Calculated properties

Within MACE-MPA-0 (machine-learned potential), ZnHgSSe [#160] is found to have a unit cell volume (hexagonal axes, 12 atoms) of 304.1 Å³ and a volume per atom of 25.34 Å³.

Within r²SCAN+D4, dolomite-type SrMgC2O6 is found to have a volume of the conventional unit cell (hexagonal axes) of 340.8 Å³ and a number of atoms in the cell of 30.

Within GGA-PBEsol, WTaCu2 [#187] is found to have a unit cell volume (Z = 1) of 57.52 Å³.

NaIn2BiI6 [#146] was studied in r²SCAN, where its volume of the unit cell (hexagonal axes, 30 atoms) equals 1324 Å³.

Within r²SCAN, CsCaH2F [#123] is found to have a cell volume of 95.10 Å³ and a number of formula units Z of 1.

Within r²SCAN, La4ZnSi3 [#25] is found to have a volume of the conventional unit cell (Z = 1) of 211.8 Å³ and a volume per atom of 26.47 Å³.

rhombohedral Al4C3 was studied in r²SCAN+rVV10, where its unit cell volume (hexagonal axes, Z = 3) equals 239.8 Å³.

MgTi [#129] was studied in PET-OMat-S (machine-learned potential), where its volume of the conventional unit cell (Z = 2) equals 78.68 Å³ and its volume per atom equals 19.67 Å³.

In6Bi3Te2Se [#12] was studied in GAM, where its conventional cell volume equals 822.8 Å³ and its number of atoms in the cell equals 24.

CaAg2S2 [#164] was studied in HSE, where its unit cell volume equals 104.5 Å³ and its number of atoms in the cell equals 5.

Within r²SCAN+U, CoMn2F6 [#10] is found to have a cell volume V (18 atoms) of 229.3 Å³.

Within r²SCAN, Zr3Pt2P4 [#164] is found to have a cell volume of 160.5 Å³ and a number of formula units Z of 1.